When Si-site Hf complexed with Si-site Mg in beta-Si3N4 (P6_3/m, #176) is calculated with r2SCAN, the lowest energy found relative to the nearest pair (charge -2, 3.89 Å apart) is -0.51 eV.

We ran r2SCAN on Hf-site La complexed with Hf-site Y in baddeleyite-type HfO2 and found that its lowest energy found relative to the nearest pair (charge -2, 4.54 Å apart) is -0.04 eV.

When In-site Be complexed with P-site C in InP is calculated with r2SCAN, the lowest energy found relative to the nearest pair (charge -2, 4.9 Å apart) is -0.35 eV.

We ran r2SCAN on an O-site vacancy complexed with a Zr-site vacancy in monoclinic ZrO2 and found that its lowest energy found relative to the nearest pair (charge -2, 3.61 Å apart) is 1.54 eV, its lowest energy found relative to the nearest pair (charge -2, 3.75 Å apart) is 1.88 eV, its lowest energy found relative to the nearest pair (charge -2, 3.96 Å apart) is 1.70 eV, its lowest energy found relative to the nearest pair (charge -2, 4.31 Å apart) is 1.79 eV, its lowest energy found relative to the nearest pair (charge -2, 4.57 Å apart) is 1.64 eV and its lowest energy found relative to the nearest pair (charge -2, 4.91 Å apart) is 1.67 eV.

We ran r2SCAN on C on B's site next to C on B's site in BN (F-43m) and found that its lowest energy found relative to the nearest pair (charge +2, 3.61 Å apart) is -0.24 eV.

We ran r2SCAN on Mg-site Na complexed with Mg-site Sc in MgO and found that its lowest energy found relative to the nearest pair (charge 0, 4.21 Å apart) is 0.10 eV.

We ran r2SCAN on O-site N complexed with O-site S in ZnO (remark: N_O–S_O can rearrange into a lower defect) and found that its lowest energy found relative to the nearest pair (charge -1, 4.56 Å apart) is -0.02 eV.

When Ca on Al's site next to Si on Al's site in wurtzite AlN (P63mc) is calculated with r2SCAN, the lowest energy found relative to the nearest pair (charge 0, 4.37 Å apart) is 0.29 eV.

When As-site O complexed with As-site Se in GaAs is calculated with r2SCAN, the lowest energy found relative to the nearest pair (charge +2, 5.67 Å apart) is -0.03 eV.

When La-site Hf complexed with La-site Sr in hexagonal La2O3 is calculated with r2SCAN, the lowest energy found relative to the nearest pair (charge 0, 5.45 Å apart) is 0.09 eV and the lowest energy found relative to the nearest pair (charge 0, 5.51 Å apart) is 0.06 eV.